DFT results

KGe$_{2}$V$_{3}$O$_{9}$ (P6$_{3}$/mmc) by r²SCAN+U -> isochoric heat capacity (50 K) 42 J/(mol K), isochoric heat capacity (100 K) 110 J/(mol K), isochoric heat capacity (200 K) 216 J/(mol K), isochoric heat capacity (298 K) 276 J/(mol K), isochoric heat capacity (600 K) 342 J/(mol K), isochoric heat capacity (1000 K) 362 J/(mol K)
Zn$_{3}$Fe$_{8}$GaO$_{16}$ (Pm) by r²SCAN+U -> isochoric heat capacity (50 K) 59 J/(mol K), isochoric heat capacity (100 K) 199 J/(mol K), isochoric heat capacity (200 K) 426 J/(mol K), isochoric heat capacity (298 K) 543 J/(mol K), isochoric heat capacity (600 K) 652 J/(mol K), isochoric heat capacity (1000 K) 680 J/(mol K)
KMgMnCl$_{6}$ (C2/c) by r²SCAN+U+rVV10 -> isochoric heat capacity (50 K) 71.1 J/(mol K), isochoric heat capacity (100 K) 140.4 J/(mol K), isochoric heat capacity (200 K) 193.5 J/(mol K), isochoric heat capacity (298 K) 209.7 J/(mol K), isochoric heat capacity (600 K) 220.5 J/(mol K), isochoric heat capacity (1000 K) 223.2 J/(mol K)
Hf$_{3}$GeO$_{8}$ (P-43m) by DFT-r2SCAN -> isochoric heat capacity (50 K) 30 J/(mol K), isochoric heat capacity (100 K) 85 J/(mol K), isochoric heat capacity (200 K) 169 J/(mol K), isochoric heat capacity (298 K) 218 J/(mol K), isochoric heat capacity (600 K) 274 J/(mol K), isochoric heat capacity (1000 K) 289 J/(mol K)
Mg2SnGeP4 (I-4) by DFT-r2SCAN -> isochoric heat capacity (50 K) 38.4 J/(mol K), isochoric heat capacity (100 K) 88.8 J/(mol K), isochoric heat capacity (200 K) 152.0 J/(mol K), isochoric heat capacity (298 K) 175.2 J/(mol K), isochoric heat capacity (600 K) 192.8 J/(mol K), isochoric heat capacity (1000 K) 196.8 J/(mol K)
orthorhombic Ru$_{2}$Si$_{3}$ by DFT-r2SCAN -> isochoric heat capacity (50 K) 13.0 J/(mol K), isochoric heat capacity (100 K) 46.0 J/(mol K), isochoric heat capacity (200 K) 89.0 J/(mol K), isochoric heat capacity (298 K) 106.0 J/(mol K), isochoric heat capacity (600 K) 119.5 J/(mol K), isochoric heat capacity (1000 K) 123.0 J/(mol K)
TlNi$_{2}$S$_{2}$ (I4/mmm) by DFT-r2SCAN -> isochoric heat capacity (50 K) 47.0 J/(mol K), isochoric heat capacity (100 K) 80.0 J/(mol K), isochoric heat capacity (200 K) 108.5 J/(mol K), isochoric heat capacity (298 K) 117.0 J/(mol K), isochoric heat capacity (600 K) 122.5 J/(mol K), isochoric heat capacity (1000 K) 124.0 J/(mol K)
NiAs-type LaI by r²SCAN+rVV10 -> isochoric heat capacity (50 K) 27.4 J/(mol K), isochoric heat capacity (100 K) 42.4 J/(mol K), isochoric heat capacity (200 K) 47.8 J/(mol K), isochoric heat capacity (298 K) 49.0 J/(mol K), isochoric heat capacity (600 K) 49.6 J/(mol K), isochoric heat capacity (1000 K) 49.8 J/(mol K)
farringtonite-type Co$_{3}$(PO$_{4}$)$_{2}$ (P2$_{1}$/c) by r²SCAN+U -> isochoric heat capacity (50 K) 32 J/(mol K), isochoric heat capacity (100 K) 92 J/(mol K), isochoric heat capacity (200 K) 172 J/(mol K), isochoric heat capacity (298 K) 218 J/(mol K), isochoric heat capacity (600 K) 283 J/(mol K), isochoric heat capacity (1000 K) 308 J/(mol K)
La$_{3}$ScO$_{6}$ (Cmc2$_{1}$) by DFT-r2SCAN -> isochoric heat capacity (50 K) 39 J/(mol K), isochoric heat capacity (100 K) 101 J/(mol K), isochoric heat capacity (200 K) 176 J/(mol K), isochoric heat capacity (298 K) 208 J/(mol K), isochoric heat capacity (600 K) 237 J/(mol K), isochoric heat capacity (1000 K) 245 J/(mol K)
Na3MoO3F3 (R3) by DFT-r2SCAN -> isochoric heat capacity (50 K) 36 J/(mol K), isochoric heat capacity (100 K) 100 J/(mol K), isochoric heat capacity (200 K) 173 J/(mol K), isochoric heat capacity (298 K) 204 J/(mol K), isochoric heat capacity (600 K) 234 J/(mol K), isochoric heat capacity (1000 K) 244 J/(mol K)
Li$_{2}$U$_{3}$O$_{7}$(PO$_{4}$)$_{2}$ (I4$_{1}$/amd) by DFT-r2SCAN -> isochoric heat capacity (50 K) 86 J/(mol K), isochoric heat capacity (100 K) 194 J/(mol K), isochoric heat capacity (200 K) 319 J/(mol K), isochoric heat capacity (298 K) 389 J/(mol K), isochoric heat capacity (600 K) 488 J/(mol K), isochoric heat capacity (1000 K) 524 J/(mol K)
Ge$_{3}$(PO$_{4}$)F$_{3}$ (P1) by DFT-r2SCAN -> isochoric heat capacity (50 K) 64 J/(mol K), isochoric heat capacity (100 K) 116 J/(mol K), isochoric heat capacity (200 K) 178 J/(mol K), isochoric heat capacity (298 K) 211 J/(mol K), isochoric heat capacity (600 K) 251 J/(mol K), isochoric heat capacity (1000 K) 265 J/(mol K)
Hf5BN4 (I4/m) by DFT-r2SCAN -> isochoric heat capacity (50 K) 40 J/(mol K), isochoric heat capacity (100 K) 95 J/(mol K), isochoric heat capacity (200 K) 159 J/(mol K), isochoric heat capacity (298 K) 196 J/(mol K), isochoric heat capacity (600 K) 233 J/(mol K), isochoric heat capacity (1000 K) 243 J/(mol K)
ordered Ga$_{0.5}$Al$_{0.5}$Sb (R3m) by r²SCAN+rVV10 -> isochoric heat capacity (50 K) 16.6 J/(mol K), isochoric heat capacity (100 K) 30.8 J/(mol K), isochoric heat capacity (200 K) 42.8 J/(mol K), isochoric heat capacity (298 K) 46.4 J/(mol K), isochoric heat capacity (600 K) 49.0 J/(mol K), isochoric heat capacity (1000 K) 49.6 J/(mol K)
Sm3NiGaS7 (P63) by DFT-r2SCAN -> isochoric heat capacity (50 K) 74 J/(mol K), isochoric heat capacity (100 K) 167 J/(mol K), isochoric heat capacity (200 K) 250 J/(mol K), isochoric heat capacity (298 K) 275 J/(mol K), isochoric heat capacity (600 K) 293 J/(mol K), isochoric heat capacity (1000 K) 296 J/(mol K)